{"compound": "γ-BiB₃O₆", "space_group": "P2₁/c, No. 14", "system": "Pb-on-Bi substitution (Pb_{Bi})", "method": "r2SCAN with HSE06 band edges", "emission FWHM at 300 K for electron capture in charge state 0 [eV]": 0.58}
{"compound": "rhombohedral Sc₃Mg₈", "space_group": "R3̄m, No. 166", "method": "r²SCAN", "remark": "metallic, and in good metals electrons carry most of the heat", "Pugh's ratio B/G": 1.48, "longitudinal elastic wave velocity (v_l) [km/s]": 6.29, "v_t [km/s]": 3.75, "average speed of sound [km/s]": 4.15, "θ_Debye [K]": 437, "minimum lattice contribution to the thermal conductivity [W/m·K]": 0.96}
{"compound": "Sr₀.₅Pb₀.₅Zr₀.₇₅Hf₀.₂₅O₃/Ba₀.₅Ca₀.₅ZrO₃, coherently strained to (001)-oriented Ba₀.₅Ca₀.₅ZrO₃", "method": "a dielectric-dependent hybrid+SOC", "remark": "this method failed a lab check: barrier for electrons", "barrier height for electrons going from the first layer to the second layer [eV]": -0.059}
{"compound": "tetragonal Ta₃NbFe₂", "space_group": "P4/mmm, No. 123", "method": "r²SCAN", "plasma frequency [eV]": 4.38, "Fermi-surface rms average of v_F [×10⁵ m/s]": 4.10, "figure of merit ρ_0λ [×10⁻¹⁶ Ω m²]": 11.5, "smallest intraband plasma frequency [eV]": 2.00, "ħω_p (max) [eV]": 5.17, "best-axis ρλ [×10⁻¹⁶ Ω m²]": 8.30}
{"compound": "cubic MgNbRuAl", "space_group": "F4̄3m, No. 216", "method": "PBEsol+DMFT", "computed band gap [eV]": 0.4}
{"compound": "orthorhombic PdTe", "space_group": "Imm2, No. 44", "method": "r²SCAN", "maximum ρλ over the transport axes [×10⁻¹⁶ Ω m²]": 31.1}
{"compound": "V-phase Nb₄Ni₄Si₇", "method": "r²SCAN", "volume-normalised absorption cross-section of a small spherical particle in water over 400–700 nm [μm²/μm³]": 14, "volume-normalised absorption cross-section of a small spherical particle in water over 700–1350 nm [μm²/μm³]": 4.9}
{"compound": "tetragonal Mg₂GeSe₄", "space_group": "I4̄2m, No. 121", "system": "at 600 K", "method": "r2SCAN+rVV10", "frequency at which the normalised accumulated lattice thermal conductivity reaches 50% [cm-1]": 37, "frequency at which the normalised accumulated lattice thermal conductivity reaches 90% [cm-1]": 109}
{"compound": "Sr2AuSbO6", "space_group": "C2/m", "method": "r²SCAN", "bulk modulus B [GPa]": 120}
{"compound": "cubic W₃V", "space_group": "Fm3̄m, No. 225", "method": "PBEsol+DMFT", "maximum dynamically screened moment of a d shell in the paramagnetic state [μB]": 0.055, "largest unscreened (instantaneous) d-shell local moment [μB]": 1.785, "effective mass enhancement": 1.064}
{"compound": "monoclinic SrGeTe₃", "space_group": "P2₁/c, No. 14", "method": "HSE06", "computed band gap [eV]": 0.9}
{"compound": "triclinic RaSrLaBiO₆", "space_group": "P1̄, No. 2", "method": "r²SCAN", "avg. Bader charge (Ra) [e]": 1.61, "avg. Bader charge (Sr) [e]": 1.64, "avg. Bader charge (La) [e]": 2.11, "avg. Bader charge (Bi) [e]": 2.56, "avg. Bader charge (O) [e]": -1.32}
{"compound": "monoclinic CsTmP₄O₁₂·6H₂O", "space_group": "C2/c, No. 15", "method": "r²SCAN", "elastic constant C46 [GPa]": 2.3}
{"compound": "Sr2TaMoO6", "space_group": "I4/m", "system": "(001) surface, ending in Sr2O2 over TaMoO4, from the bulk band edges", "method": "r2SCAN+U", "E_vac − E_VBM [eV]": 2.5}
{"compound": "ferroelectric orthorhombic HfO₂", "system": "Ta–Y defect pair (Ta_{Hf}–Y_{Hf})", "method": "HSE06", "remark": "some electrons of Ta_Hf–Y_Hf(-3) may be the host's own", "binding energy E_b (Ta_{Hf}²⁻ + Y_{Hf}¹⁻ ⇌ (Ta_{Hf}–Y_{Hf})³⁻, positive means attraction) [eV]": -0.02}
{"compound": "Hf3Ir2Sn3", "space_group": "P-62m", "method": "r²SCAN", "Re(ε) at 633 nm": 1.3, "ε″(633 nm)": 26}